* ordered AlAs₀.₅P₀.₅ in No. 115: PBE0 (remark: doubtful: it includes the strain energy of another functional's geometry) energy of mixing from AlAs and AlP in the F-43m structure 8.590 meV/atom
* MoCoB₄ in No. 187: r²SCAN volume 8.6 Å³/atom
* GaAl₂BN₄ in No. 121: AM05 volume 9.4 Å³/atom
* ordered K₀.₅Li₀.₅BeF₃ in No. 122: r2SCAN+rVV10 volume 12.4 Å³/atom
* AcF3 in P63/mmc: r2SCAN+rVV10 density 7.88 g/cm³, energy above competing phases 13 meV/atom, cohesive energy 6.24 eV/atom; vs lab value: AcF3 (LaF3 type, P-3c1): density 7.88 g/cm³ (X-ray diffraction)
* Ga2BAl3N6 in P31m, neutral Al-on-Ga antisite, 36-atom cell: HSE06 calculated widest gap near the Fermi level 4.931 eV, calculated gap between filled and empty levels 4.931 eV
* Mg₂Hf₂Ta₂O₁₁ in No. 12, no spin: PBE density 6.90 g/cm³, cohesive energy 6.96 eV/atom
* AuGaTe₂ (11-20) in No. 156, 6.6 Å film: PBEsol surface electron affinity 4.60 eV